DFT results

- Mg2CuAl in P63/mmc: PET-OMat-S (machine-learned potential) unit-cell volume (Z = 2) 140.4 Å³
- tetragonal ScHf2ZrOs4 in I4/mmm: r2SCAN meta-GGA unit-cell volume (16 atoms) 272.0 Å³
- HfTi2MoN4 in P3m1: MACE-MPA-0 (machine-learned potential) unit-cell volume 81.97 Å³, number of formula units Z 1, volume per atom 10.25 Å³
- rhombohedral Mg4Pd3Cu in R-3m: DFT (PBEsol) unit-cell volume (hexagonal axes) 370.9 Å³, number of atoms in the cell 24, volume per atom 15.46 Å³
- cubic Lu3Ru4Ge13 in Pm-3n: DFT (PBEsol) unit-cell volume (40 atoms) 698.8 Å³
- Cs2PtO in P-3m1: HSE06 hybrid DFT unit-cell volume (4 atoms) 110.3 Å³
- orthorhombic TaNiIr2 in Ama2: r2SCAN meta-GGA unit-cell volume 224.6 Å³, number of formula units Z 4
- Zr4Cu2C in Fd-3m: r2SCAN meta-GGA unit-cell volume 1903 Å³, number of atoms in the cell 112
- orthorhombic TiGeO4 in Cmmm: r2SCAN meta-GGA unit-cell volume 119.2 Å³, number of atoms in the cell 12
- cubic Ba2RuSnO6 in Fm-3m: DFT (PBE) unit-cell volume 563.2 Å³, number of formula units Z 4, volume per atom 14.08 Å³
- La2Ru3CoGa4 in P-4m2: DFT (PBEsol) unit-cell volume 179.4 Å³, number of formula units Z 1
- tetragonal BaAgPO4 in I-4: SevenNet-0 (machine-learned potential) unit-cell volume (Z = 2) 278.1 Å³, volume per atom 19.86 Å³
- rhombohedral GaAlP2 in R3m: CHGNet 0.3.0 (machine-learned potential) unit-cell volume (hexagonal axes) 501.6 Å³, number of formula units Z 6
- orthorhombic Sc3RhGaAl2Ge2 in Amm2: HSE12 unit-cell volume (Z = 2) 309.2 Å³
- orthorhombic ZrTiGe2 in Pmma: DFT (PBE) unit-cell volume 144.4 Å³, number of formula units Z 2
- monoclinic CdAuP3 in C2/m: SevenNet-l3i5 (machine-learned potential) unit-cell volume 411.9 Å³, number of formula units Z 4